First-principles data

Compound & Symmetry & Functional & Remark & Result \\
\hline
MgGaAlTeSe$_3$ & P1, No. 1 & r2SCAN and r2SCAN+rVV10 & signs depend on the cell's orientation & Pockels tensor component r$_{41}$ 3.28 pm/V; Pockels tensor component r$_{52}$ 3.20 pm/V; Pockels tensor component r$_{63}$ 2.76 pm/V; Pockels tensor component r$_{11}$ 1.14 pm/V; Pockels tensor component r$_{53}$ 1.06 pm/V; Pockels tensor component r$_{23}$ 0.81 pm/V \\
potassium tetrabromozincate (K$_2$ZnBr$_4$) & P2$_1$, No. 4 & r2SCAN and r2SCAN+rVV10 & signs depend on the cell's orientation & Pockels tensor component r$_{32}$ -2.73 pm/V; Pockels tensor component r$_{52}$ 1.00 pm/V; Pockels tensor component r$_{22}$ 0.49 pm/V; Pockels tensor component r$_{43}$ -0.47 pm/V; Pockels tensor component r$_{12}$ -0.22 pm/V; Pockels tensor component r$_{63}$ 0.15 pm/V \\